Calculated properties

AMSET without the carriers' screening of phonons (r2SCAN's bands fitted to HSE06's, with spin-orbit coupling) predicts that Rb2InGaTe4 (space group I-42m) (temperature: 600, bands: hse06, carriers: electrons, doping: 19) has an AMSET-predicted Seebeck coefficient α at 600 K for 10¹⁹ cm⁻³ electron doping of -250 μV K⁻¹, a maximum n-type power factor at 600 K (AMSET) of 4.6 μW/(cm K²), a (S²σ)_max along the best-performing axis (n-type, T = 600 K, AMSET) of 6.2 μW/(cm K²), an n-type power factor anisotropy at 600 K (AMSET, best-axis peak over worst-axis value at the same doping) of 1.6 and a zT_max (n-type, 600 K, assumed κ_lat) of 0.21.